Simulation summary

formula	space group	theory	hole-band spin splitting [meV]	conduction-band spin splitting Δ<sub>c</sub> [meV]	spin-splitting coefficient α<sub>CB</sub> [eV Å]
tetragonal Sr<sub>2</sub>Cu<sub>2</sub>SeSF<sub>2</sub>	P4mm	r²SCAN + SOC	0.00	0.00	0.06